{"compound": "monoclinic SrGa4Sn2", "space_group": "C2/c", "method": "r2SCAN", "5p-projected electron count per Sn site in the occupied bands": 2.5, "Sn 5p-band center vs. EF (occupied states) [eV]": -3.21}
{"compound": "Ba2Pt3Sn5", "space_group": "Ibam", "method": "r2SCAN", "5p-projected electron count per Ba site in the occupied bands": 6.0, "Ba 5p-band center vs. EF (occupied states) [eV]": -13.58, "5d-projected electron count per Pt site in the occupied bands": 9.1, "Pt 5d-band center vs. EF (occupied states) [eV]": -3.32, "5s-projected electron count per Sn site in the occupied bands": 1.5, "Sn 5s-band center vs. EF (occupied states) [eV]": -7.40}
{"compound": "tetragonal La5Sn3O", "space_group": "I4/mcm", "method": "r2SCAN", "5p-projected electron count per Sn site in the occupied bands": 3.0, "Sn 5p-band center vs. EF (occupied states) [eV]": -1.68, "2p-projected electron count per O site in the occupied bands": 4.6, "O 2p-band center vs. EF (occupied states) [eV]": -5.32}
{"compound": "hexagonal Ti4AuC2S", "space_group": "P-6m2", "method": "r2SCAN", "3d-projected electron count per Ti site in the occupied bands": 2.8, "Ti 3d-band center vs. EF (occupied states) [eV]": -2.74, "5d-projected electron count per Au site in the occupied bands": 9.6, "Au 5d-band center vs. EF (occupied states) [eV]": -4.72, "2p-projected electron count per C site in the occupied bands": 3.4, "C 2p-band center vs. EF (occupied states) [eV]": -3.52}
{"compound": "Sr6InGe2", "space_group": "Immm", "method": "r2SCAN", "5s-projected electron count per In site in the occupied bands": 1.7, "In 5s-band center vs. EF (occupied states) [eV]": -4.81, "5p-projected electron count per In site in the occupied bands": 3.4, "In 5p-band center vs. EF (occupied states) [eV]": -0.70, "4s-projected electron count per Ge site in the occupied bands": 1.7, "Ge 4s-band center vs. EF (occupied states) [eV]": -7.49}
{"compound": "rhombohedral Rb2UTe3O12", "space_group": "R-3m", "method": "r2SCAN", "4p-projected electron count per Rb site in the occupied bands": 6.0, "Rb 4p-band center vs. EF (occupied states) [eV]": -11.43, "6d-projected electron count per U site in the occupied bands": 1.5, "U 6d-band center vs. EF (occupied states) [eV]": -5.48, "5f-projected electron count per U site in the occupied bands": 2.6, "U 5f-band center vs. EF (occupied states) [eV]": -2.42}
{"compound": "Rb3SnSb3", "space_group": "Cm", "method": "r2SCAN+rVV10", "4p-projected electron count per Rb site in the occupied bands": 6.0, "Rb 4p-band center vs. EF (occupied states) [eV]": -12.66, "5s-projected electron count per Sn site in the occupied bands": 1.6, "Sn 5s-band center vs. EF (occupied states) [eV]": -7.09, "5p-projected electron count per Sn site in the occupied bands": 2.7, "Sn 5p-band center vs. EF (occupied states) [eV]": -2.71}
{"compound": "rhombohedral Zr3Co7Ni2", "space_group": "R-3m", "method": "r2SCAN", "4d-projected electron count per Zr site in the occupied bands": 3.2, "Zr 4d-band center vs. EF (occupied states) [eV]": -2.66, "3d-projected electron count per Co site in the occupied bands": 7.8, "Co 3d-band center vs. EF (occupied states) [eV]": -2.58, "3d-projected electron count per Ni site in the occupied bands": 8.8, "Ni 3d-band center vs. EF (occupied states) [eV]": -2.10}
{"compound": "orthorhombic BiCuPdSe3", "space_group": "P212121", "method": "r2SCAN", "6s-projected electron count per Bi site in the occupied bands": 1.9, "centroid of the occupied Bi 6s PDOS (E_VBM = 0) [eV]": -10.77, "6p-projected electron count per Bi site in the occupied bands": 2.4, "3d-projected electron count per Cu site in the occupied bands": 9.7, "centroid of the occupied Cu 3d PDOS (E_VBM = 0) [eV]": -2.00, "4d-projected electron count per Pd site in the occupied bands": 9.0}
{"compound": "tetragonal ZrNb4Ir5", "space_group": "P4/mmm", "method": "r2SCAN", "4d-projected electron count per Zr site in the occupied bands": 3.1, "Zr 4d-band center vs. EF (occupied states) [eV]": -2.68, "4d-projected electron count per Nb site in the occupied bands": 4.2, "Nb 4d-band center vs. EF (occupied states) [eV]": -2.78, "5d-projected electron count per Ir site in the occupied bands": 7.9, "Ir 5d-band center vs. EF (occupied states) [eV]": -3.22}
{"compound": "triclinic Sm2As4O9", "space_group": "P-1", "method": "r2SCAN", "2p-projected electron count per O site in the occupied bands": 4.9, "centroid of the occupied O 2p PDOS (E_VBM = 0) [eV]": -3.04}
{"compound": "trigonal Ba3MnRu2O9", "space_group": "P-3m1", "method": "r2SCAN+U", "5p-projected electron count per Ba site in the occupied bands": 5.9, "centroid of the occupied Ba 5p PDOS (E_VBM = 0) [eV]": -11.04, "3d-projected electron count per Mn site in the occupied bands": 5.1, "centroid of the occupied Mn 3d PDOS (E_VBM = 0) [eV]": -2.48, "4d-projected electron count per Ru site in the occupied bands": 5.6, "centroid of the occupied Ru 4d PDOS (E_VBM = 0) [eV]": -4.25}
{"compound": "monoclinic ordered AuI0.5Br0.5", "space_group": "P2/c", "method": "r2SCAN+rVV10", "5d-projected electron count per Au site in the occupied bands": 9.7, "centroid of the occupied Au 5d PDOS (E_VBM = 0) [eV]": -2.88, "5p-projected electron count per I site in the occupied bands": 5.1, "centroid of the occupied I 5p PDOS (E_VBM = 0) [eV]": -2.83, "4p-projected electron count per Br site in the occupied bands": 5.3, "centroid of the occupied Br 4p PDOS (E_VBM = 0) [eV]": -3.28}
{"compound": "monoclinic C11H12O7S", "space_group": "P21/m", "method": "r2SCAN+rVV10", "2p-projected electron count per C site in the occupied bands": 2.7, "centroid of the occupied C 2p PDOS (E_VBM = 0) [eV]": -4.56, "1s-projected electron count per H site in the occupied bands": 0.6, "centroid of the occupied H 1s PDOS (E_VBM = 0) [eV]": -5.36, "2p-projected electron count per O site in the occupied bands": 4.7, "centroid of the occupied O 2p PDOS (E_VBM = 0) [eV]": -3.17}
{"compound": "monoclinic Y3ZnSn3", "space_group": "C2/m", "method": "r2SCAN", "5p-projected electron count per Sn site in the occupied bands": 3.1, "Sn 5p-band center vs. EF (occupied states) [eV]": -2.62}
{"compound": "hexagonal NpHBr2", "space_group": "P63/mmc", "method": "r2SCAN+rVV10", "6d-projected electron count per Np site in the occupied bands": 2.0, "5f-projected electron count per Np site in the occupied bands": 4.2, "centroid of the occupied Np 5f PDOS (E_VBM = 0) [eV]": -0.40, "1s-projected electron count per H site in the occupied bands": 1.1, "centroid of the occupied H 1s PDOS (E_VBM = 0) [eV]": -3.71, "4p-projected electron count per Br site in the occupied bands": 5.2}